Crystal  Symmetry  Case  Theory  Ru Mössbauer isomer shift with respect to ruthenium metal [mm/s]  Nuclear quadrupole coupling constant of ruthenium [mm/s]  zz component of the Ru electric-field-gradient tensor in its principal axis system [×10²¹ V/m²]  Asymmetry parameter of the electric field gradient at Ru
TlMgRu2O8  #12  99Ru Mössbauer effect  r²SCAN  0.58  -0.17  -2.14  0.85